DFT results

## Ti4AuZnC2 [P-6m2]
HSE06 results
cell volume (8 atoms): 109.6 Å³

## InGaAl2P4 [P3m1]
LDA results
cell volume V: 170.2 Å³
number of atoms in the cell: 8
volume per atom: 21.28 Å³

## Mg3BeSe2Te2 [R3m]
PET-OMat-S+D3(BJ) (machine-learned potential) results
unit cell volume (hexagonal axes, 24 atoms): 635.8 Å³

## CdGaSbTe [R3m]
PBEsol results
unit cell volume (hexagonal axes, 12 atoms): 374.6 Å³

## BaSn(BO3)2 [R-3]
r2SCAN results
volume of the unit cell (hexagonal axes, 30 atoms): 387.6 Å³

## Mg5Sn2 [Cmcm]
r2SCAN results
unit cell volume (28 atoms): 665.3 Å³

## Fe3Co5 [P4/mmm]
r2SCAN results
unit-cell volume: 90.40 Å³
number of formula units Z: 1

## V2Os [P-3m1]
r2SCAN results
volume of the conventional unit cell: 80.06 Å³
number of atoms in the cell: 6

## Th3P4-type La3Se4
r2SCAN results
unit cell volume (Z = 4): 754.6 Å³

## HfVGe [I4/mmm]
PBEsol results
cell volume V (12 atoms): 193.1 Å³

## tetragonal HfO2
revPBE results
cell volume V: 69.85 Å³
number of formula units Z: 2

## fcc In
LDA results
unit cell volume: 97.14 Å³
number of atoms in the cell: 4
volume per atom: 24.28 Å³

## Sc2Rh3Si5 [C2/c]
r2SCAN results
unit cell volume: 615.2 Å³
number of atoms in the cell: 40

## TiCuB [P-3m1]
r2SCAN results
conventional cell volume (Z = 2): 69.42 Å³

## SrAg2V4O12 [P4/nbm]
r2SCAN results
cell volume V: 552.9 Å³
number of formula units Z: 2

## TaTe4 [P4/mcc]
PET-MAD-S 1.6 (machine-learned potential) results
cell volume V: 302.9 Å³
number of atoms in the cell: 10

## AuFeI4 [I-4]
PBEsol results
remark: not the ground state
unit cell volume: 428.6 Å³
number of atoms in the cell: 12
volume per atom: 35.72 Å³

## BaSr3Rh4Co4Sn8 [I4mm]
r²SCAN+rVV10 results
unit-cell volume (40 atoms): 844.9 Å³

## Mg2Hg4S3Se3 [P3m1]
PET-MAD-S 1.6 (machine-learned potential) results
cell volume: 321.7 Å³
number of atoms in the cell: 12
volume per atom: 26.81 Å³

## RbUIrO6 [Imma]
r2SCAN results
unit cell volume: 596.9 Å³
number of formula units Z: 4

## InAlB2N4 [I-42m]
HSE06 results
cell volume V (16 atoms): 142.8 Å³

## Cd3HgGe2Te8 [C2]
HSE06 results
unit-cell volume (28 atoms): 996.6 Å³

## SrMoSiO6 [Pc]
r2SCAN results
unit cell volume: 253.3 Å³
number of atoms in the cell: 18

## Tl2SeI2Br4 [I4/m]
r²SCAN+rVV10 results
volume of the unit cell: 588.2 Å³
number of formula units Z: 2